Simulation summary

Calculations on monoclinic K<sub>2</sub>SiC<sub>23</sub>N(PF<sub>6</sub>)F<sub>6</sub> (space group Pm) with r2SCAN+rVV10 yield a unit cell volume (40 atoms) of 475.2 Å³ and a volume per atom of 11.88 Å³.
Calculations on orthorhombic osmium diboride (space group Pmmn) with PBE0 yield a unit cell volume of 54.24 Å³ and a number of formula units Z of 2.
Calculations on Ti3CoPd2Ge3 (space group Amm2) with SevenNet-0 (machine-learned potential) yield a unit cell volume of 273.1 Å³ and a number of formula units Z of 2.
With PET-MAD-S 1.6 (machine-learned potential), we obtain for WMoAuAl5 (space group Pmm2) a unit cell volume of 121.0 Å³, a number of atoms in the cell of 8 and a volume per atom of 15.13 Å³.
Calculations on trigonal CoNiCuAl<sub>2</sub> (space group P3m1) with HSE06 yield a unit cell volume (Z = 1) of 64.84 Å³.
With r2SCAN+rVV10, we obtain for Cs2RbP2 (space group C2/c) a unit cell volume of 741.0 Å³, a number of formula units Z of 4 and a volume per atom of 37.05 Å³.
With r2SCAN, we obtain for hcp Gd (space group P63/mmc) a unit cell volume (2 atoms) of 67.76 Å³ and a volume per atom of 33.88 Å³.
With r2SCAN, we obtain for BaTi(PO4)2 (space group C2/m) a unit cell volume of 333.1 Å³ and a number of atoms in the cell of 24.
With LDA, we obtain for trigonal W<sub>4</sub>Se<sub>5</sub>Te<sub>3</sub> (space group P3m1) a unit cell volume of 252.9 Å³ and a number of formula units Z of 1.
With rev-vdW-DF2, we obtain for triclinic (As<sub>2</sub>I<sub>4</sub>)(NH<sub>3</sub>) (space group P1) a unit cell volume of 268.9 Å³ and a number of atoms in the cell of 10.
With PET-OMat-S (machine-learned potential), we obtain for Cs2Zn3GeAs4 (space group C222) a unit cell volume (20 atoms) of 542.4 Å³ and a volume per atom of 27.12 Å³.
With PBEsol, we obtain for monoclinic Ti<sub>2</sub>CuNiAl<sub>10</sub> (space group Pm) a unit cell volume of 214.3 Å³, a number of atoms in the cell of 14 and a volume per atom of 15.31 Å³.
Calculations on FeRh3Al2 (space group P4/mmm) with HSE06 yield a unit cell volume (Z = 1) of 79.46 Å³.
With PBEsol, we obtain for monoclinic Mg<sub>2</sub>ZnHgSeTe<sub>3</sub> (space group Pm) a unit cell volume of 244.7 Å³ and a number of atoms in the cell of 8.
With PBE+D3(BJ), we obtain for 1T-stannic selenide (space group P-3m1) a unit cell volume of 76.73 Å³ and a number of formula units Z of 1.
With PET-OMAD-S+D3(BJ) (machine-learned potential), we obtain for 2H-stannic sulfide (remark: doubtful: it relaxed to a cell whose proportions differ from the given one's by over 8%) a unit cell volume of 63.00 Å³ and a number of atoms in the cell of 3.